Calculated properties

Task: estimate the RPBE result for beta-trilithium nitride.
Answer: volume of the conventional unit cell 73.74 Å³ and number of atoms in the cell 8

Q: What does GGA-PBEsol give for CsRbMgI4 (space group I4mm)?
A: The volume of the conventional unit cell (14 atoms) is 611.2 Å³ and the volume per atom is 43.66 Å³.

Task: estimate the GGA-PBE result for Na2La2Sb2O (space group Imm2).
Answer: volume of the unit cell 384.4 Å³ and number of atoms in the cell 14

Q: What does r²SCAN give for IrRh5Ni3 (space group P31m)?
A: The volume of the conventional unit cell is 116.2 Å³ and the number of formula units Z is 1.

Q: What does EAM (force field) give for Zr2FeNi9 (space group P4/mmm)?
A: The unit-cell volume is 145.5 Å³, the number of atoms in the cell is 12 and the volume per atom is 12.13 Å³.

Q: What does r2SCAN+rVV10 give for InSiPS2 (space group P63mc)?
A: The cell volume is 715.8 Å³, the number of formula units Z is 6 and the volume per atom is 23.86 Å³.

Task: estimate the HSE result for SbInO3 (space group R3c) (remark: doubtful: this method may have relaxed the cell to another structure than the given one).
Answer: volume of the conventional unit cell (hexagonal axes) 476.4 Å³, number of formula units Z 6 and volume per atom 15.88 Å³

Q: What does MACE-MPA-0 (machine-learned potential) give for Pt2SiGe (space group Pmc21)?
A: The unit cell volume is 127.7 Å³ and the number of formula units Z is 2.

Task: estimate the r2SCAN+D3(BJ) result for platinum disulphide (space group R-3m).
Answer: unit cell volume (hexagonal axes) 197.0 Å³ and number of formula units Z 3

Task: estimate the r²SCAN result for Zr4Ir2N (space group Fd-3m).
Answer: unit cell volume 1917 Å³ and number of formula units Z 16

Task: estimate the MACE-MPA-0 (machine-learned potential) result for Hf2CGe (space group R3m).
Answer: cell volume (hexagonal axes, Z = 3) 191.9 Å³ and volume per atom 15.99 Å³

Q: What does r²SCAN give for Pd5Hg2Pb (space group P4/mmm)?
A: The conventional cell volume is 550.1 Å³, the number of formula units Z is 4 and the volume per atom is 17.19 Å³.

Task: estimate the r²SCAN result for LiPdH (space group P4/mmm).
Answer: unit cell volume (3 atoms) 30.27 Å³

Q: What does DFT-LDA give for Mg2PdAl (space group P4/mmm)?
A: The conventional cell volume (4 atoms) is 65.52 Å³.

Q: What does GGA-PBEsol give for BaMoAsO6 (space group P312) (remark: doubtful)?
A: The unit cell volume is 129.5 Å³ and the number of formula units Z is 1.

Q: What does HSE give for Sr2BN2H (space group R-3m)?
A: The cell volume V (hexagonal axes, 18 atoms) is 336.7 Å³.

Q: What does GGA-PBEsol give for TiZr2Ru (space group I4/mmm)?
A: The unit cell volume is 288.3 Å³ and the number of formula units Z is 4.

Q: What does Stillinger-Weber (force field) give for Hg3ZnSe3Te (space group Pm)?
A: The cell volume is 225.1 Å³, the number of formula units Z is 1 and the volume per atom is 28.14 Å³.

Q: What does mBEEF give for Nb2AlMo (space group P4/mmm)?
A: The cell volume V is 66.09 Å³ and the number of formula units Z is 1.

Q: What does GGA-PBEsol give for AgPtCu6 (space group P-6m2)?
A: The conventional cell volume is 100.1 Å³, the number of formula units Z is 1 and the volume per atom is 12.51 Å³.

Task: estimate the GGA-PBE result for Ba4PbHf5O15 (space group P4/mmm).
Answer: unit cell volume (25 atoms) 367.1 Å³

Task: estimate the PET-MAD-S 1.6 (machine-learned potential) result for TiCoSi (space group Pnma).
Answer: unit cell volume (12 atoms) 153.5 Å³

Q: What does r²SCAN give for Ti2InAs2O (space group I4/mcm)?
A: The unit-cell volume (Z = 4) is 473.5 Å³.

Q: What does GGA-PBE give for Tm6Ni7Ga16 (space group Fm-3m)?
A: The volume of the unit cell (116 atoms) is 1899 Å³ and the volume per atom is 16.37 Å³.